DFT results

Within DFT (r2SCAN), ZnMg5 (space group Amm2) is found to have an ε′(633 nm) of -36 and an ε″(633 nm) of 13.

Within DFT (r2SCAN), 2H-barium nickel trioxide (space group P6_3/mmc) ((10-10) plane strained biaxially by +1.5%) is found to have a c lattice constant of 4.851 angstrom, a volumetric mass density of 6.008 g/cm³, an average nearest-neighbor distance of 2.062 angstrom, a distance from barium to the closest atom in its first coordination shell of 2.811 angstrom, a longest center-to-vertex distance in the Ba coordination polyhedron of 3.057 angstrom and an ε⊥ (normal to the (10-10) plane) of -0.870 %. Experimentally, unstrained BaNiO3 (two-layer hexagonal, P63/mmc) has c = 4.83 Å.

Within DFT (LDA), tin ditelluride (SnTe2) (space group P6_3mc) is found to have a mean atomic volume of 29.4 Å3/atom.

U2N3 (space group P-3m1) was studied in DFT (r2SCAN), where its shear elastic modulus equals 98 GPa and its Young's modulus of elasticity equals 253 GPa.

WZnN2 (space group P6_3/mmc) was studied in DFT (r2SCAN), where its volumetric mass density equals 11.59 g/cm³ and its cohesive energy equals 5.16 eV/atom.

Within hybrid DFT (HSE06), C4H5BrN2S (space group Pca2_1) is found to have a computed min. direct gap of 3.19 eV and a computed SOC-corrected band gap of 3.08 eV.

P63mc GaN(10-10) on P42/mnm SnO2(110) was studied in r²SCAN+rVV10, where its interfacial work of separation equals 1.46 J/m^2, its shortest interfacial contact distance equals 1.84 angstrom and its dipole-induced potential shift at the interface equals -0.99 eV.

Within r²SCAN+U, In2GaVO6 (space group R3) (at 600 K) is found to have a lattice heat conductivity of 3.5 W/(m·K), an isotopically pure lattice thermal conductivity of 3.5 W/(m·K), a lattice thermal conductivity at a crystallite size of 100 nm of 2.9 W/(m·K), a lattice thermal diffusivity αL of 1.0 mm²/s, a volumetric heat capacity at constant volume of 3.46 MJ/(m³ K) and a heat-capacity-weighted anharmonic linewidth-to-frequency ratio in percent of 5.4.

Fe4La3SrO12 (space group Pm) was studied in r²SCAN+U, where its Sr 4d PDOS at EF (states/eV/Sr atom) equals 0.004, its La 5d PDOS at EF (states/eV/La atom) equals 0.006, its La 4f PDOS at EF (states/eV/La atom) equals 0.004, its Fe 3d PDOS at EF (states/eV/Fe atom) equals 0.17 and its O 2p PDOS at EF (states/eV/O atom) equals 0.14.

NiCr3S6O24 (space group R3) was studied in r²SCAN+U, where its E_hull equals 17 meV per atom and its volumetric mass density equals 3.12 g/cm³.

Mg2Ti4CN (space group P-3m1) (-2% uniaxial strain along [0001]) was studied in PET-OMAD-S (machine-learned potential), where its mean atomic volume equals 14.4 Å3/atom.

Within DFT (r2SCAN), GaFe2Mg3 (space group Fd-3m) is found to have a Vzz(Ga) of -11.2 ×10²¹ V/m², an asymmetry parameter of the electric field gradient at Ga of 0.01, an unsigned quadrupole coupling constant (QCC) of Ga of 46.4 MHz and a highest NQR transition frequency for Ga of 23.2 MHz.